DFT results

tetragonal KMnNa₂S₄ in I4̄2m | r²SCAN+rVV10 | formation enthalpy: -0.99 eV per atom
orthorhombic IrNb₁₄Ti in Cmmm | r²SCAN | formation enthalpy: -0.11 eV per atom